DFT results

Formula, Symmetry, System, Theory, Seebeck coefficient α for a doping density of 1e+18/cm³ at room temperature [μV K⁻¹], Seebeck coefficient α for a doping density of 1e+19/cm³ at room temperature [μV K⁻¹], Seebeck coefficient α for a doping density of 1e+20/cm³ at room temperature [μV K⁻¹], Seebeck coefficient α for a doping density of 1e+21/cm³ at room temperature [μV K⁻¹]
orthorhombic cadmium beryllium selenide CdBe2Se3, "Fdd2, No. 43", holes, r²SCAN + spin-orbit coupling, 466, 278, 136, 40